When Pm-3m YAg (100) on top of Fd-3m CoAl2O4 (100) is calculated with r2SCAN+rVV10 with HSE06 band edges (remark: this method failed a lab check: a barrier's change between two metals on one substrate), the electron barrier is 2.24 eV and the hole barrier is 2.85 eV.

We ran r2SCAN with HSE06 band edges on a Sc3Si5/InAlAs2 (001) Schottky junction (remark: this method failed a lab check: a barrier's change between two contacts on one III–V crystal; this method failed a lab check: a barrier's change between two nitrides or other such compounds on Si or Ge) and found that its electron barrier is 0.41 eV and its hole barrier is 0.95 eV.

We ran r2SCAN+rVV10 with HSE06 band edges on P63/mmc Ru(10-11) on R-3m Sr3P2O8(0001), fit 2 (remark: this method failed a lab check: a barrier's change between two metals on one substrate) and found that its electron barrier is 3.85 eV and its hole barrier is 3.68 eV.

We ran r2SCAN+rVV10 with HSE06 band edges on P6/mmm YSi2(10-10) on F-43m ZnTe(100) (remark: this method failed a lab check: a barrier's change between two metals on one substrate) and found that its electron barrier is 1.69 eV and its hole barrier is 0.35 eV.

We ran r2SCAN+rVV10 with HSE06 band edges on P-31c Ti3O (0001) on top of F-43m BN (111)B (remark: this method failed a lab check: a barrier's change between two metals on one substrate) and found that its electron barrier is 4.62 eV and its hole barrier is 1.18 eV.

When Cmcm HfSi2(010) on Cmcm KCuO2(010) is calculated with r2SCAN+rVV10 with HSE06 band edges (remark: this method failed a lab check: a barrier's change between two metals on one substrate), the electron barrier is 0.44 eV and the hole barrier is 2.51 eV.

We ran r2SCAN with HSE06 band edges on AuAl2 on α-Ga2O3(0001) (remark: this method failed its lab check) and found that its electron barrier is 0.04 eV and its hole barrier is 4.58 eV.

We ran r2SCAN+rVV10 with HSE06 band edges on Fd-3m ZrMo2 (110) on top of F-43m InP (110) (remark: this method failed a lab check: a barrier's change between two metals on one substrate) and found that its electron barrier is 0.402 eV and its hole barrier is 0.980 eV.

We ran r2SCAN+rVV10 with HSE06 band edges on P6_3/mmc Ti (0001) on top of P6_3mc ZnO (11-20) (remark: this method failed a lab check: a barrier's change between two metals on one substrate) and found that its electron barrier is -0.132 eV and its hole barrier is 2.65 eV.

We ran r2SCAN+rVV10 with HSE06 band edges on P4_2/n Zr3Si (100) on top of I4mm BaSrTi2O6 (110) [perovskite (100)] (remark: this method failed a lab check: a barrier's change between two metals on one substrate) and found that its electron barrier is 0.08 eV and its hole barrier is 3.22 eV.

We ran r2SCAN+rVV10 with HSE06 band edges on Pm-3m RuAl (100) on top of Cmce LaOS (201) (remark: this method failed a lab check: a barrier's change between two metals on one substrate) and found that its electron barrier is 0.90 eV and its hole barrier is 1.61 eV.

We ran r2SCAN+rVV10 with HSE06 band edges on Pm-3m Sr3SnO (100) on top of I-42d MgGeAs2 (001), coincidence cell 2 (remark: this method failed a lab check: a barrier's change between two metals on one substrate) and found that its electron barrier is 0.984 eV and its hole barrier is 0.529 eV.

We ran r2SCAN with HSE06 band edges on a HfZn2/InAs (001) Schottky junction (remark: this method failed its lab check) and found that its electron barrier is -0.56 eV and its hole barrier is 0.81 eV.

When a LaPb3/AlN (10-10) Schottky junction is calculated with r2SCAN with HSE06 band edges (remark: this method failed its lab check), the electron barrier is 2.40 eV and the hole barrier is 3.21 eV.

When Fd-3m LaMg2 (100) on top of I-42m Cu2ZnSiTe4 (001) is calculated with r2SCAN+rVV10 with HSE06 band edges (remark: this method failed a lab check: a barrier's change between two metals on one substrate), the electron barrier is 0.52 eV and the hole barrier is 0.35 eV.

When a ZrSi2/SiGe (001) Schottky junction is calculated with r2SCAN with HSE06 band edges, the electron barrier is 0.644 eV and the hole barrier is 0.391 eV.

We ran r2SCAN with HSE06 band edges on a ScNiGa2/6H-SiC (0001) Schottky junction (remark: this method failed its lab check) and found that its electron barrier is 0.80 eV and its hole barrier is 2.11 eV.

When Y5Sn3 on c-BN(110) is calculated with r2SCAN with HSE06 band edges (remark: this method failed its lab check), the electron barrier is 2.50 eV and the hole barrier is 3.28 eV.

When Pnma Pd3B (010) on top of Fm-3m Na2Se (111) is calculated with r2SCAN+rVV10 with HSE06 band edges (remark: this method failed a lab check: a barrier's change between two metals on one substrate), the electron barrier is 0.54 eV and the hole barrier is 2.41 eV.

When Im-3m Nb (100) on top of P4_2/mnm MgF2 (100), coincidence cell 3 is calculated with r2SCAN+rVV10 with HSE06 band edges (remark: this method failed a lab check: a barrier's change between two metals on one substrate), the electron barrier is 2.16 eV and the hole barrier is 7.47 eV.

When a HfSi2/AlAs (001) Schottky junction is calculated with r2SCAN with HSE06 band edges (remark: this method failed a lab check: a barrier's change between two contacts on one III–V crystal; this method failed a lab check: a barrier's change between two nitrides or other such compounds on Si or Ge), the electron barrier is 1.02 eV and the hole barrier is 0.969 eV.

When a ScNi/c-BN (001) Schottky junction is calculated with r2SCAN with HSE06 band edges (remark: this method failed its lab check), the electron barrier is 3.48 eV and the hole barrier is 2.31 eV.

When the a-Hf0.7Sn0.3O2–Si interface is calculated with r2SCAN with hybrid band edges (remark: a learned potential made the glass; this method failed its lab check), the electron barrier is 1.058 eV and the hole barrier is 2.794 eV.

When a HfB2/Ge (001) Schottky junction is calculated with r2SCAN with HSE06 band edges (remark: this method failed its lab check), the electron barrier is 0.56 eV and the hole barrier is 0.09 eV.